First-principles data

r2SCAN+rVV10 predicts that Cu₄KSb₂ [R-3m] has a net magnetic moment μ of 0.00 Bohr magnetons per atom. r2SCAN+rVV10 predicts that PtPbH₂F₈ [C2/m] has a volume of 12.7 Å^3/atom. r2SCAN+U predicts that Fr2KCrF6 [Fm-3m] has a minimum Cr–F interatomic distance of 1.93 Å, a minimum K–F interatomic distance of 2.62 Å and a minimum Fr–F interatomic distance of 3.24 Å. DFT (r2SCAN) predicts that Au₂AgLa₂ [P4/mbm] has a resistivity × MFP, worst axis of 15.8 ×10⁻¹⁶ Ω m².